Simulation summary

Q: What does r2SCAN give for ErIr3B2 (P6/mmm, No. 191)?
A: The resistivity rise at 300 K is 0.35 % per K, the resistivity at 77 K is 11 μΩ cm, the resistivity of 8nm wire along best of three axes at 300 K is 36 μΩ cm, the current weighted mean free path at 300 K is 4.1 nm, the Drude lifetime at 300 K is 4.8 fs and the electronic thermal conductivity by Wiedemann Franz at 300 K is 14 W/(m K).

Task: estimate the r2SCAN result for YCoGa5 (P4/mmm, No. 123).
Answer: resistivity rise at 300 K 0.36 % per K, resistivity at 77 K 2.4 μΩ cm, resistivity of 8nm wire along best of three axes at 300 K 25 μΩ cm, current weighted mean free path at 300 K 12 nm, Drude lifetime at 300 K 15 fs and electronic thermal conductivity by Wiedemann Franz at 300 K 50 W/(m K)

Q: What does r2SCAN give for Sc3Se4 (C2/m, No. 12)?
A: The resistivity rise at 300 K is 0.37 % per K, the resistivity at 77 K is 5.1 μΩ cm, the resistivity of 8nm wire along best of three axes at 300 K is 55 μΩ cm, the current weighted mean free path at 300 K is 7.5 nm, the Drude lifetime at 300 K is 14 fs and the electronic thermal conductivity by Wiedemann Franz at 300 K is 20 W/(m K).